triclinic Mg₂B₂O₅, Ge dopant on a B site, Wyckoff site 2i, x = 0.16, y = 0.12, z = 0.83 by r2SCAN with HSE06 band edges (remark: further charges may be stable) → spectral width of the emission at T = 300 K (h⁺ capture, initial q = 0) 0.90 eV